Computed values

## tetragonal Lu$_{4}$SiSe$_{3}$ (No. 139)
PBEsol results
N(E) within ~0.2 eV of E$_{F}$: 0.308 states/eV per atom

## orthorhombic V-Ru compound V$_{3}$Ru (No. 71)
r2SCAN+SOC results
N(E) within ~0.2 eV of E$_{F}$: 0.614 states/eV per atom
avg. Fermi velocity v$_{F}$: 4.406 10⁵ m/s

## CaFe2C2 (I4/mmm), at 2 GPa
LDA results
N(E) within ~0.2 eV of E$_{F}$: 0.514 states/eV per atom

## rhombohedral Sr-Mg-Cu compound SrMgCu$_{2}$ (No. 166)
r2SCAN results
N(E) within ~0.2 eV of E$_{F}$: 0.464 states/eV per atom
avg. Fermi velocity v$_{F}$: 7.149 10⁵ m/s
free-carrier plasma energy averaged over all directions: 5.760 eV
free-carrier plasma energy in the ab plane: 6.459 eV
Drude plasma energy ħω_p along the c axis: 4.014 eV
directionally averaged resistivity–mean free path product: 12.48 10⁻¹⁶ Ω m²

## Ba2MnZn2As2O2 (I4/mmm), -1% biaxial strain in the (001) plane
TM results
N(E) within ~0.2 eV of E$_{F}$: 0.244 states/eV per atom
DOS spin polarization near E$_{F}$: -64.12 %
largest local magnetic moment (spin contribution): 4.214 μB

## hcp Cd (P63/mmc), at 3 GPa
optB88-vdW results
N(E) within ~0.2 eV of E$_{F}$: 0.298 states/eV per atom

## CaScPt2Ga2 (P-3m1), on the lattice of SrScPt2Ga2
HSE06 results
N(E) within ~0.2 eV of E$_{F}$: 0.541 states/eV per atom

## cubic Sc$_{2}$Zr$_{6}$SO (No. 225)
LDA results
N(E) within ~0.2 eV of E$_{F}$: 0.753 states/eV per atom

## orthorhombic Cr-Mn compound Cr$_{3}$Mn (No. 63)
r2SCAN results
N(E) within ~0.2 eV of E$_{F}$: 1.085 states/eV per atom

## rhombohedral Pt-Zn compound Pt$_{3}$Zn$_{2}$ (No. 166), (10-11) slab, film 7.3 angstroms in thickness
r2SCAN results
N(E) within ~0.2 eV of E$_{F}$: 0.525 states/eV per atom

## hexagonal Nb-Ir compound NbIr$_{3}$ (No. 194), lattice fixed to that of WIr$_{3}$
mBEEF results
remark: doubtful
N(E) within ~0.2 eV of E$_{F}$: 0.304 states/eV per atom

## trigonal Ti$_{2}$Si$_{2}$MoC$_{5}$ (No. 156)
vdW-DF3-opt1 results
N(E) within ~0.2 eV of E$_{F}$: 0.391 states/eV per atom

## hexagonal Au-Cu compound AuCu (No. 187)
HSE03 results
N(E) within ~0.2 eV of E$_{F}$: 0.241 states/eV per atom
avg. Fermi velocity v$_{F}$: 13.37 10⁵ m/s

## rhombohedral Pd$_{2}$Te$_{3}$ (palladium telluride) (No. 167)
HSE06 results
N(E) within ~0.2 eV of E$_{F}$: 0.403 states/eV per atom

## alpha-TiCl3 (R-3)
rev-vdW-DF2 results
N(E) within ~0.2 eV of E$_{F}$: 0.680 states/eV per atom
DOS spin polarization near E$_{F}$: 99.88 %
largest local magnetic moment (spin contribution): 0.834 μB

## tetragonal Ru-Co-Al compound Ru$_{4}$CoAl$_{5}$ (No. 123)
PBEsol results
N(E) within ~0.2 eV of E$_{F}$: 0.707 states/eV per atom

## tetragonal V-Ru compound V$_{8}$Ru (No. 139), (110) slab, film 6.3 angstroms in thickness
MS-PBEl results
remark: doubtful
N(E) within ~0.2 eV of E$_{F}$: 1.320 states/eV per atom

## tetragonal Ta-Au compound TaAu$_{5}$ (No. 123), uniaxial [100] strain of -1.5%
OFR2 results
N(E) within ~0.2 eV of E$_{F}$: 0.454 states/eV per atom
E$_{strain}$: 1.150 meV per atom
uniaxial normal stress (compression negative): -1.268 GPa

## rhombohedral Ba-Ag-Au-Bi compound Ba$_{4}$AgAu$_{2}$Bi (No. 166)
r2SCAN+SOC results
N(E) within ~0.2 eV of E$_{F}$: 0.574 states/eV per atom

## trigonal BaLa$_{2}$Se$_{3}$ (barium lanthanum selenide) (No. 164), shear strain of +1.2% between the [11-20] and [0001] directions
r2SCAN results
N(E) within ~0.2 eV of E$_{F}$: 0.454 states/eV per atom
E$_{strain}$: 0.646 meV per atom
τ$_{shear}$: 0.565 GPa

## monoclinic Ir-Cu compound IrCu (No. 12), (100) slab, film 17.1 angstroms in thickness
LDA results
N(E) within ~0.2 eV of E$_{F}$: 1.204 states/eV per atom

## tetragonal Nb-Ru-Ni compound Nb$_{2}$RuNi (No. 123), lattice fixed to that of W$_{2}$RuNi
PBEsol results
N(E) within ~0.2 eV of E$_{F}$: 0.798 states/eV per atom
avg. Fermi velocity v$_{F}$: 5.522 10⁵ m/s
largest local magnetic moment (spin contribution): 0.000 μB

## Sn3Ge2C (I-4m2), +2% uniaxial strain along [001]
OFR2 results
N(E) within ~0.2 eV of E$_{F}$: 0.148 states/eV per atom

## tetragonal Hf-Zn-In compound Hf$_{3}$Zn$_{2}$In (No. 123), uniaxial [001] strain of +1%
WC results
N(E) within ~0.2 eV of E$_{F}$: 0.749 states/eV per atom